First-principles data

* Ti4CuZnC2 (titanium copper zinc carbide) [No. 187]: DFT (r2SCAN) Zn NQCC (absolute value) 31.5 MHz, maximum zinc nuclear quadrupole resonance (NQR) frequency 9.45 MHz, electric field gradient V_zz at C 0.16 ×10²¹ V/m², carbon electric field gradient (EFG) asymmetry parameter 0.00
* Cs2CoPdO4 (cesium cobalt palladium oxide) [No. 12]: r2SCAN+U+rVV10 Co NQCC (absolute value) 66.8 MHz, maximum cobalt nuclear quadrupole resonance (NQR) frequency 14.0 MHz, electric field gradient V_zz at O -3.78 ×10²¹ V/m², oxygen electric field gradient (EFG) asymmetry parameter 0.80, O NQCC (absolute value) 2.34 MHz, maximum oxygen nuclear quadrupole resonance (NQR) frequency 0.639 MHz
* Ta-Cu compound TaCu [No. 59]: DFT (r2SCAN) Cu NQCC (absolute value) 12.4 MHz, maximum copper nuclear quadrupole resonance (NQR) frequency 6.50 MHz
* PdPtZn2 [P4/mmm]: DFT (r2SCAN) Zn NQCC (absolute value) 6.02 MHz, maximum zinc nuclear quadrupole resonance (NQR) frequency 1.81 MHz
* MgAu12Zn6 [R-3]: DFT (r2SCAN) Zn NQCC (absolute value) 5.09 MHz, maximum zinc nuclear quadrupole resonance (NQR) frequency 1.42 MHz
* Ti-Ta-Zn compound Ti2TaZn [No. 123]: DFT (r2SCAN) Ta NQCC (absolute value) 382 MHz, maximum tantalum nuclear quadrupole resonance (NQR) frequency 81.9 MHz, electric field gradient V_zz at Zn 0.70 ×10²¹ V/m², zinc electric field gradient (EFG) asymmetry parameter 0.00, Zn NQCC (absolute value) 2.07 MHz, maximum zinc nuclear quadrupole resonance (NQR) frequency 0.622 MHz
* VMnRuPt [Pmmm]: DFT (r2SCAN) Mn NQCC (absolute value) 3.44 MHz, maximum manganese nuclear quadrupole resonance (NQR) frequency 0.978 MHz, electric field gradient V_zz at Ru -5.71 ×10²¹ V/m², ruthenium electric field gradient (EFG) asymmetry parameter 0.62, Ru NQCC (absolute value) 63.5 MHz, maximum ruthenium nuclear quadrupole resonance (NQR) frequency 17.9 MHz
* NiTiMoO6 (nickel titanium molybdenum oxide) [No. 102]: r2SCAN+U Ti NQCC (absolute value) 2.14 MHz, maximum titanium nuclear quadrupole resonance (NQR) frequency 0.458 MHz, electric field gradient V_zz at Mo -2.17 ×10²¹ V/m², molybdenum electric field gradient (EFG) asymmetry parameter 0.10, Mo NQCC (absolute value) 1.16 MHz, maximum molybdenum nuclear quadrupole resonance (NQR) frequency 0.346 MHz
* RbThReN4 (rubidium thorium rhenium nitride) [No. 11]: DFT (r2SCAN) Th NQCC (absolute value) 2328 MHz, maximum thorium nuclear quadrupole resonance (NQR) frequency 641 MHz, electric field gradient V_zz at Re -30.7 ×10²¹ V/m², rhenium electric field gradient (EFG) asymmetry parameter 0.39, Re NQCC (absolute value) 1441 MHz, maximum rhenium nuclear quadrupole resonance (NQR) frequency 420 MHz
* LiScS2 (lithium scandium sulfide) [No. 166]: DFT (r2SCAN) Sc NQCC (absolute value) 0.250 MHz, maximum scandium nuclear quadrupole resonance (NQR) frequency 0.054 MHz, electric field gradient V_zz at S -0.27 ×10²¹ V/m², sulfur electric field gradient (EFG) asymmetry parameter 0.00, S NQCC (absolute value) 0.456 MHz, maximum sulfur nuclear quadrupole resonance (NQR) frequency 0.228 MHz
* LaCuAgSi2 (lanthanum copper silver silicide) [No. 119]: DFT (r2SCAN) Cu NQCC (absolute value) 7.09 MHz, maximum copper nuclear quadrupole resonance (NQR) frequency 3.55 MHz, electric field gradient V_zz at Ag -3.78 ×10²¹ V/m², silver electric field gradient (EFG) asymmetry parameter 0.00, electric field gradient V_zz at Si 1.59 ×10²¹ V/m², silicon electric field gradient (EFG) asymmetry parameter 0.00
* NaCoNp2S4 (sodium cobalt neptunium sulfide) [No. 63]: DFT (r2SCAN) Co NQCC (absolute value) 49.2 MHz, maximum cobalt nuclear quadrupole resonance (NQR) frequency 10.5 MHz
* Tc2Sr2Si2C [No. 12]: DFT (r2SCAN) Tc NQCC (absolute value) 16.2 MHz, maximum technetium nuclear quadrupole resonance (NQR) frequency 2.50 MHz, electric field gradient V_zz at Si 4.62 ×10²¹ V/m², silicon electric field gradient (EFG) asymmetry parameter 0.59, electric field gradient V_zz at C -3.38 ×10²¹ V/m², carbon electric field gradient (EFG) asymmetry parameter 0.37
* RbSrTiBr6 (rubidium strontium titanium bromide) [No. 9]: r2SCAN+U+rVV10 Sr NQCC (absolute value) 18.9 MHz, maximum strontium nuclear quadrupole resonance (NQR) frequency 3.13 MHz, electric field gradient V_zz at Ti 8.65 ×10²¹ V/m², titanium electric field gradient (EFG) asymmetry parameter 0.10, Ti NQCC (absolute value) 51.7 MHz, maximum titanium nuclear quadrupole resonance (NQR) frequency 11.1 MHz
* zinc peroxide [No. 205]: DFT (r2SCAN) O NQCC (absolute value) 17.7 MHz, maximum oxygen nuclear quadrupole resonance (NQR) frequency 5.31 MHz
* La2NiGa8 [P4/mmm]: DFT (r2SCAN) Ni NQCC (absolute value) 11.6 MHz, maximum nickel nuclear quadrupole resonance (NQR) frequency 5.82 MHz
* barium hexafluorohafnate [No. 166]: DFT (r2SCAN) Hf NQCC (absolute value) 1198 MHz, maximum hafnium nuclear quadrupole resonance (NQR) frequency 257 MHz, electric field gradient V_zz at F -3.06 ×10²¹ V/m², fluorine electric field gradient (EFG) asymmetry parameter 0.81
* Rb3CaMg2F9 (rubidium calcium magnesium fluoride) [No. 164]: DFT (r2SCAN) Mg NQCC (absolute value) 0.392 MHz, maximum magnesium nuclear quadrupole resonance (NQR) frequency 0.118 MHz
* RbMnSe2 (rubidium manganese selenide) [No. 119]: r2SCAN+rVV10 Mn NQCC (absolute value) 5.78 MHz, maximum manganese nuclear quadrupole resonance (NQR) frequency 1.73 MHz, electric field gradient V_zz at Se 6.91 ×10²¹ V/m², selenium electric field gradient (EFG) asymmetry parameter 0.35
* CuAsBr [R-3m]: r2SCAN+rVV10 As NQCC (absolute value) 122 MHz, maximum arsenic nuclear quadrupole resonance (NQR) frequency 60.9 MHz, electric field gradient V_zz at Br -5.34 ×10²¹ V/m², bromine electric field gradient (EFG) asymmetry parameter 0.00, Br NQCC (absolute value) 39.8 MHz, maximum bromine nuclear quadrupole resonance (NQR) frequency 19.9 MHz
* Ba2ZnGe2O7 [P-421m]: DFT (r2SCAN) Zn NQCC (absolute value) 12.9 MHz, maximum zinc nuclear quadrupole resonance (NQR) frequency 3.87 MHz, electric field gradient V_zz at Ge 8.75 ×10²¹ V/m², germanium electric field gradient (EFG) asymmetry parameter 0.74, Ge NQCC (absolute value) 41.5 MHz, maximum germanium nuclear quadrupole resonance (NQR) frequency 6.60 MHz
* NbFr2Br4Cl2 [No. 139]: r2SCAN+rVV10 Cl NQCC (absolute value) 11.3 MHz, maximum chlorine nuclear quadrupole resonance (NQR) frequency 5.65 MHz
* MgN2Cl2 [No. 12]: r2SCAN+rVV10 N NQCC (absolute value) 5.68 MHz, maximum nitrogen nuclear quadrupole resonance (NQR) frequency 4.27 MHz, electric field gradient V_zz at Cl -2.28 ×10²¹ V/m², chlorine electric field gradient (EFG) asymmetry parameter 0.03, Cl NQCC (absolute value) 4.50 MHz, maximum chlorine nuclear quadrupole resonance (NQR) frequency 2.25 MHz
* LiTlMnCl6 (lithium thallium manganese chloride) [No. 149]: r2SCAN+U+rVV10 Cl NQCC (absolute value) 30.7 MHz, maximum chlorine nuclear quadrupole resonance (NQR) frequency 16.0 MHz